{"formula": "CaYCo2Ga", "sg": "Imm2", "xc": "r²SCAN", "mean atomic volume [A^3/atom]": 18.3}
{"formula": "hexagonal Ru(10-11) contact on orthorhombic InOF(101)", "xc": "r2SCAN+rVV10 with HSE06 band edges", "remark": "this method failed a lab check: a barrier's change between two metals on one substrate", "electron Schottky barrier [eV]": 0.0534, "hole Schottky barrier [eV]": 3.09}
{"formula": "Ge4S7F2", "sg": "C2", "xc": "r2SCAN+rVV10", "net spin moment [μ_B/atom]": 0.00}
{"formula": "ZrGe2 (zirconium digermanide)", "sg": "Cmcm", "xc": "r²SCAN", "Zr RMS displacement per axis at 298 K [Å]": 0.063, "Ge RMS displacement per axis at 298 K [Å]": 0.073}